Calculated properties

Task: estimate the r2SCAN+U result for MnF4 [I41/a].
Answer: hydrostatic pressure coefficient of the energy gap 14.1 meV/GPa, calculated hydrostatic deformation potential of the gap (dE_g/dlnV) -0.23 eV, calculated aV (lowest direct gap) -0.23 eV, logarithmic volume derivative of the magnetic moment 0.02 and bulk modulus B 16.4 GPa